Task: estimate the HSE06 hybrid DFT result for Nd6C3F2 (C2/m).
Answer: volume of the unit cell 450.6 Å³, number of formula units Z 2 and volume per atom 20.48 Å³

Task: estimate the r2SCAN+rVV10 result for DyBiTe3 (R3m).
Answer: cell volume (hexagonal axes) 515.5 Å³, number of atoms in the cell 15 and volume per atom 34.37 Å³

Q: What does DFT-LDA give for CdHg2ZnO4 (Cmmm)?
A: The conventional cell volume is 198.0 Å³, the number of formula units Z is 2 and the volume per atom is 12.37 Å³.

Task: estimate the DFT (PBEsol) result for Pb3C2Ge (C222_1).
Answer: unit cell volume (Z = 4) 549.0 Å³

Q: What does HSE06 hybrid DFT give for FeAg2Cu (P4/mmm)?
A: The unit cell volume (Z = 1) is 61.97 Å³.

Task: estimate the r2SCAN meta-GGA result for InSnS2 (R-3m).
Answer: unit cell volume (hexagonal axes) 280.4 Å³ and number of formula units Z 3

Q: What does MACE-MPA-0 (machine-learned potential) give for Ta2IrNiSi4 (Pm) (remark: doubtful: it relaxed to a cell whose proportions differ from the given one's by over 8%)?
A: The unit cell volume is 116.4 Å³ and the number of atoms in the cell is 8.

Q: What does PET-OMat-S (machine-learned potential) give for Heusler TiPd2Al (Fm-3m)?
A: The unit cell volume is 244.9 Å³ and the number of formula units Z is 4.

Q: What does r2SCAN+rVV10 give for TiTa2O7 (I-4m2)?
A: The cell volume is 260.4 Å³ and the number of formula units Z is 2.

Task: estimate the r2SCAN+U result for BaCuO2 (Cmcm).
Answer: unit cell volume (Z = 4) 263.8 Å³

Q: What does SOGGA give for Cu2GeTe3 (P31m)?
A: The conventional cell volume is 311.6 Å³ and the number of formula units Z is 2.

Task: estimate the BEEF-vdW result for tetragonal CsO2.
Answer: cell volume (Z = 2) 155.8 Å³

Q: What does optB88-vdW give for TiCu3 (Pm-3m)?
A: The unit cell volume is 53.90 Å³ and the number of formula units Z is 1.

Task: estimate the PET-MAD-S 1.6 (machine-learned potential) result for Ca2AuC (Cmcm).
Answer: cell volume (Z = 4) 333.9 Å³ and volume per atom 20.87 Å³

Task: estimate the r2SCAN meta-GGA result for L12 TiIr3.
Answer: unit-cell volume 57.12 Å³ and number of formula units Z 1

Q: What does WC give for Be3CdTe4 (P-43m)?
A: The volume of the conventional unit cell (8 atoms) is 199.3 Å³.

Task: estimate the MACE-MPA-0 (machine-learned potential) result for SrGe2O5 (P-1).
Answer: unit cell volume (Z = 2) 200.1 Å³

Task: estimate the r2SCAN meta-GGA result for Ni14O15 (C2/m).
Answer: volume of the unit cell 530.7 Å³ and number of atoms in the cell 58

Task: estimate the DFT (PBE) result for RbPt (P6_3/mmc).
Answer: cell volume V (Z = 2) 140.6 Å³

Q: What does MACE-MPA-0 (machine-learned potential) give for Sr2Ca4La (P3m1)?
A: The unit cell volume is 311.7 Å³, the number of atoms in the cell is 7 and the volume per atom is 44.53 Å³.

Q: What does SevenNet-0 (machine-learned potential) give for PtCu2 (I4_1/amd)?
A: The unit cell volume is 315.4 Å³ and the number of atoms in the cell is 24.

Q: What does PBE+D3(BJ) give for Bi2S3 (Pnma)?
A: The unit-cell volume (Z = 4) is 484.5 Å³.

Q: What does HISS give for Ti3AsO2 (P-3m1)?
A: The unit cell volume (6 atoms) is 69.74 Å³.

Task: estimate the r2SCAN meta-GGA result for Cu2GaBS4 (Pna2_1).
Answer: volume of the unit cell (32 atoms) 520.0 Å³

Q: What does PBE+U give for Eu2NdPt9 (R-3m)?
A: The unit cell volume (hexagonal axes) is 697.0 Å³ and the number of atoms in the cell is 36.

Task: estimate the LAK result for SnHfGe2 (P-4m2).
Answer: unit-cell volume (Z = 1) 122.6 Å³

Task: estimate the r2SCAN+U result for Ga2MoO6 (P-1).
Answer: cell volume (18 atoms) 195.3 Å³

Task: estimate the PET-OMat-S (machine-learned potential) result for Ni2Pt2TiSi3 (P2).
Answer: conventional cell volume (Z = 1) 107.9 Å³

Task: estimate the AM05 result for zinc-blende ZnSe (F-43m).
Answer: cell volume (Z = 4) 185.2 Å³

Q: What does PET-MAD-S 1.6 (machine-learned potential) give for In5AlN6 (Cm)?
A: The unit cell volume (Z = 2) is 350.3 Å³.

Task: estimate the SevenNet-0 (machine-learned potential) result for Pd4Ni (C2/m).
Answer: unit cell volume (10 atoms) 146.7 Å³ and volume per atom 14.67 Å³

Q: What does r2SCAN meta-GGA give for Ba2AgSi (Amm2)?
A: The unit cell volume (Z = 2) is 273.4 Å³ and the volume per atom is 34.17 Å³.